Simulation summary

According to r²SCAN+rVV10, amorphous Zr₀.₅₁La₀.₂₆Ti₀.₁₂Si₀.₁₁O₁.₈₇ (remark: a learned potential made the glass) has a Cahill-Pohl minimum thermal conductivity at 300 K of 0.93 W m⁻¹ K⁻¹, a Cahill-Pohl lower limit to the thermal conductivity at high T of 1.1 W m⁻¹ K⁻¹, a longitudinal acoustic velocity of 5.32 km/s and a vT of 2.71 km/s.